DFT results

Ag8SbP2 (No. 12) by PET-OMat-S (machine-learned potential) -> conventional cell volume (22 atoms) 422.2 Å³
CrMoPt6 (P-6m2) by TM -> conventional cell volume (8 atoms) 118.6 Å³, volume per atom 14.83 Å³
Pd5AlI2 (No. 139) by DFT-PBE -> cell volume V 356.5 Å³, number of atoms in the cell 16
LaLuSe3 (No. 63) by rev-vdW-DF2 -> volume of the conventional unit cell (Z = 4) 528.2 Å³
GdNiGe2 (No. 63) by DFT-r2SCAN -> unit cell volume (Z = 4) 285.3 Å³
NbRuCoPt (No. 47) by PET-OMat-S (machine-learned potential) -> unit cell volume 57.30 Å³, number of formula units Z 1, volume per atom 14.33 Å³
Ba3TiZr2O9 (No. 164) by vdW-DF3-opt2 -> cell volume V 212.0 Å³, number of atoms in the cell 15
LiHf3N4 (No. 221) by DFT-r2SCAN -> conventional cell volume 87.92 Å³, number of atoms in the cell 8
Ru4Ir (Cm) by MACE-MPA-0 (machine-learned potential) -> volume of the conventional unit cell 279.4 Å³, number of formula units Z 4
Ni4Au (No. 12) by DFT-PBEsol (remark: doubtful: it relaxed to a cell whose proportions differ from the given one's by over 8%) -> volume of the conventional unit cell (10 atoms) 120.3 Å³
In4As2PSb (No. 111) by DFT-r2SCAN -> unit-cell volume 235.1 Å³, number of atoms in the cell 8
AlIn5SbAs5 (No. 1) by MACE-MPA-0 (machine-learned potential) -> unit-cell volume (12 atoms) 358.8 Å³
CsCl-type RhMg (No. 221) by DFT-PBE -> unit cell volume 31.45 Å³, number of formula units Z 1, volume per atom 15.73 Å³
InGa4N3Sb2 (No. 160) by DFT-r2SCAN -> unit cell volume (hexagonal axes, 30 atoms) 528.7 Å³
TaMo2C2 (Cmc21) by DFT-r2SCAN -> volume of the conventional unit cell 717.0 Å³, number of atoms in the cell 60
rock-salt gallium antimonide by HISS -> cell volume 186.3 Å³, number of formula units Z 4
SrAgGe3 (No. 107) by DFT-r2SCAN -> volume of the unit cell (10 atoms) 219.3 Å³
Hf2Al (No. 189) by BLYP -> cell volume V (Z = 2) 126.7 Å³
Ca3Y2O6 (No. 12) by DFT-r2SCAN -> unit cell volume (22 atoms) 328.5 Å³
YScTl2Se4 (P2/m) by DFT-PBEsol -> unit cell volume 211.2 Å³, number of atoms in the cell 8
rock-salt rubidium hydride (No. 225) by DFT-PBEsol -> volume of the conventional unit cell 208.1 Å³, number of formula units Z 4
RbZnP (P63/mmc) by DFT-r2SCAN -> cell volume V 156.1 Å³, number of atoms in the cell 6
Al2In2PAsSb2 (No. 42) by DFT-PBEsol -> cell volume 885.1 Å³, number of formula units Z 4
LiZn3 (No. 194) by DFT-r2SCAN -> conventional cell volume 110.3 Å³, number of atoms in the cell 8